First-principles data

Task: estimate the MACE-MPA-0 (machine-learned potential) result for MgCoO2 (Cm).
Answer: cell volume 98.12 Å³ and number of atoms in the cell 8

Q: What does GFN1-xTB (tight binding) give for GaAl4As5 (R3m)?
A: The unit-cell volume (hexagonal axes) is 664.1 Å³, the number of formula units Z is 3 and the volume per atom is 22.14 Å³.

Task: estimate the DFT-PBEsol result for CaZn3Ga (I4mm).
Answer: unit cell volume (Z = 2) 182.9 Å³ and volume per atom 18.29 Å³

Task: estimate the DFT-PBE result for Zr3Os5Al (R-3m).
Answer: unit-cell volume (hexagonal axes, Z = 6) 913.1 Å³

Task: estimate the revTPSS result for Cd2SSe (P3m1).
Answer: unit cell volume 109.6 Å³ and number of formula units Z 1

Task: estimate the DFT-r2SCAN result for BaPbGeO5 (C2/c).
Answer: unit-cell volume 491.2 Å³, number of atoms in the cell 32 and volume per atom 15.35 Å³

Q: What does PET-OMAD-S+D3(BJ) (machine-learned potential) give for C31H19N3 (Cc) (remark: doubtful: the cell isn't fully relaxed)?
A: The cell volume V is 2047 Å³ and the number of atoms in the cell is 212.

Task: estimate the DFT-PBE result for ErFe2Si3 (I4/mmm).
Answer: cell volume 363.1 Å³ and number of atoms in the cell 24